At the r2SCAN level, CaIn2Ni4 (No. 140) shows a volume of 16.4 Å³/atom. At the SevenNet-0 (machine-learned potential) level, N4TaTi4V3 (No. 107) shows a volume of 11.6 Å³/atom.